{"compound": "LiHSe", "space_group": "Ama2", "method": "HSE06", "lowest optical phonon at the zone centre (negative if imaginary) [cm⁻¹]": 80.09}